At the r²SCAN+rVV10 level, monoclinic Sc2Br2Cl (C2/m, monoclinic) shows a volume of the conventional unit cell of 533.6 Å³, a number of atoms in the cell of 20 and a volume per atom of 26.68 Å³.
According to r2SCAN meta-GGA, tetragonal ScNbTcIn (I-4m2, tetragonal) has a volume of the unit cell of 149.0 Å³ and a number of formula units Z of 2.
At the DFT (PBE) level, monoclinic Mg3As2O8 (P21/c, monoclinic) shows a unit-cell volume (26 atoms) of 360.2 Å³ and a volume per atom of 13.85 Å³.
According to DFT (PBEsol), monoclinic CaMg7SeSTe6 (Pm, monoclinic) has a cell volume (16 atoms) of 508.9 Å³.
At the r2SCAN meta-GGA level, Sc2GaN3 (Cmc21) shows a unit cell volume (Z = 4) of 303.6 Å³ and a volume per atom of 12.65 Å³.
According to r2SCAN meta-GGA, monoclinic Cd2GeSn3Se6 (C2/m, monoclinic) has a unit cell volume of 599.6 Å³ and a number of formula units Z of 2.
At the PET-OMat-S (machine-learned potential) level, UPtGe (Imm2) shows a unit cell volume of 234.9 Å³ and a number of atoms in the cell of 12.
According to r2SCAN meta-GGA, Ag6InF12 (R-3) has a cell volume V (hexagonal axes) of 846.4 Å³, a number of formula units Z of 3 and a volume per atom of 14.85 Å³.
According to MS-PBEl, double perovskite Ba2ZnMoO6 has a unit cell volume of 547.0 Å³ and a number of atoms in the cell of 40.
According to r²SCAN+rVV10, triclinic C18H16N2O2 (P-1, triclinic) has a volume of the unit cell (Z = 2) of 695.4 Å³ and a volume per atom of 9.150 Å³.
At the r²SCAN+rVV10 level, RhMo2Te4 (P-1) shows a unit cell volume of 705.6 Å³, a number of atoms in the cell of 28 and a volume per atom of 25.20 Å³.
According to r²SCANh, AgAlSnS4 (P4322) has a unit cell volume (Z = 4) of 575.4 Å³.
According to MACE-MPA-0 (machine-learned potential), trigonal In4Ga2NSb5 (P3m1, trigonal) has a conventional cell volume (12 atoms) of 368.1 Å³.
According to r2SCAN meta-GGA, hexagonal KHf2N3 (P63/mmc, hexagonal) has a unit cell volume (Z = 2) of 166.2 Å³.
At the r2SCAN meta-GGA level, rhombohedral YHf2Zn9 (R-3m, rhombohedral) shows a unit cell volume (hexagonal axes) of 585.0 Å³ and a number of formula units Z of 3.
At the r2SCAN meta-GGA level, DyAl2Ge2 (P-3m1) shows a volume of the unit cell (Z = 1) of 102.9 Å³ and a volume per atom of 20.58 Å³.
At the RPBE level, Ni2SiO4 (Fd-3m) shows a unit-cell volume of 551.6 Å³ and a number of atoms in the cell of 56.
At the SevenNet-0 (machine-learned potential) level, orthorhombic In2GaAlAs4 (Pmm2, orthorhombic) shows a unit cell volume (8 atoms) of 212.5 Å³.
According to DFT-LDA, trigonal potassium hexahydridosilicate has a volume of the conventional unit cell of 99.70 Å³ and a number of atoms in the cell of 9.
At the r2SCAN meta-GGA level, rhombohedral Ba8Bi7NiO24 (R-3, rhombohedral) shows a unit cell volume (hexagonal axes) of 1901 Å³, a number of formula units Z of 3 and a volume per atom of 15.84 Å³.
At the DFT (PBEsol) level, tetragonal Mg2Pd5PtB (I4mm, tetragonal) shows a volume of the conventional unit cell (Z = 2) of 257.6 Å³ and a volume per atom of 14.31 Å³.
According to PET-OMat-S (machine-learned potential), monoclinic ScInN2 (C2/m, monoclinic) has a unit cell volume of 196.7 Å³, a number of formula units Z of 4 and a volume per atom of 12.29 Å³.
At the r2SCAN meta-GGA level, Ca2SeS (R-3m) shows a unit-cell volume (hexagonal axes) of 295.0 Å³, a number of formula units Z of 3 and a volume per atom of 24.58 Å³.
According to r²SCAN+rVV10, triclinic C12H13CuNO3 (P-1, triclinic) has a unit-cell volume (Z = 2) of 561.6 Å³.
According to r2SCAN meta-GGA, tetragonal Mo4Ag (I4/m, tetragonal) has a unit cell volume of 159.7 Å³ and a number of formula units Z of 2.
At the MACE-MPA-0 (machine-learned potential) level, tetragonal trinickel aluminide (I4/mmm, tetragonal) shows a volume of the conventional unit cell (8 atoms) of 90.85 Å³.
According to r2SCAN meta-GGA, tetragonal ZnNbN (P4mm, tetragonal) has a cell volume V (Z = 1) of 39.36 Å³.
At the r2SCAN meta-GGA level, orthorhombic Mo2OsIrN (Pmma, orthorhombic) shows a unit cell volume of 255.2 Å³ and a number of formula units Z of 4.
According to r2SCAN meta-GGA, hemusite (Cu6SnMoS8) has a conventional cell volume (64 atoms) of 1257 Å³.
According to DFT (PBE), tetragonal ZrSnTe (P4/nmm, tetragonal) has a unit cell volume of 147.2 Å³ and a number of atoms in the cell of 6.
At the DFT (PBE) level, vacancy-ordered double perovskite Rb2TeBr6 (Fm-3m) shows a cell volume of 1365 Å³, a number of atoms in the cell of 36 and a volume per atom of 37.93 Å³.
According to r²SCAN+rVV10, rhombohedral GdBiSe3 (R3m, rhombohedral) has a unit-cell volume (hexagonal axes) of 434.4 Å³, a number of atoms in the cell of 15 and a volume per atom of 28.96 Å³.